Calculated properties

With r²SCAN+rVV10, we obtain for LaYC in Pmmn a mean Bader charge (La) of 0.74 e, a mean Bader charge (Y) of 1.48 e and a mean Bader charge (C) of -2.22 e. Calculations on Zr5Al3 in I4/mcm with r2SCAN meta-GGA yield a mean Bader charge (Zr) of 0.83 e and a mean Bader charge (Al) of -1.39 e. With r2SCAN meta-GGA, we obtain for Ca₂AlNbO₆ in C2/m a mean Bader charge (Ca) of 1.61 e, a mean Bader charge (Al) of 2.60 e, a mean Bader charge (Nb) of 2.85 e and a mean Bader charge (O) of -1.44 e. With r2SCAN meta-GGA, we obtain for VRuSi in Ima2 a mean Bader charge (V) of 1.14 e, a mean Bader charge (Ru) of -0.98 e and a mean Bader charge (Si) of -0.16 e. Calculations on CaMgAu4 in C2/m with r2SCAN meta-GGA yield a mean Bader charge (Ca) of 1.42 e, a mean Bader charge (Mg) of 1.64 e and a mean Bader charge (Au) of -0.76 e. Calculations on RbBaNpO₄ in I4mm with r²SCAN+U yield a mean Bader charge (Rb) of 0.83 e, a mean Bader charge (Ba) of 1.59 e, a mean Bader charge (Np) of 2.63 e and a mean Bader charge (O) of -1.26 e. With r2SCAN meta-GGA, we obtain for Bi₂GaO₅ in C2/c a mean Bader charge (Bi) of 2.11 e, a mean Bader charge (Ga) of 1.93 e and a mean Bader charge (O) of -1.23 e. With r2SCAN meta-GGA, we obtain for Ru₃Pt₂ in C2/m a mean Bader charge (Ru) of 0.26 e and a mean Bader charge (Pt) of -0.39 e. Calculations on BaIr2F12 in P-1 with r²SCAN+rVV10 yield a mean Bader charge (Ba) of 1.79 e, a mean Bader charge (Ir) of 2.50 e and a mean Bader charge (F) of -0.57 e. Calculations on CrZrSbO6 in P42nm with r²SCAN+U yield a mean Bader charge (Cr) of 1.94 e, a mean Bader charge (Zr) of 2.73 e, a mean Bader charge (Sb) of 3.10 e and a mean Bader charge (O) of -1.29 e. With r²SCAN+rVV10, we obtain for Zr2Br3Cl3 in P-62m a mean Bader charge (Zr) of 1.93 e, a mean Bader charge (Br) of -0.63 e and a mean Bader charge (Cl) of -0.66 e. With r2SCAN meta-GGA, we obtain for Ni₂Ga in P6₃/mmc a mean Bader charge (Ni) of -0.19 e and a mean Bader charge (Ga) of 0.38 e.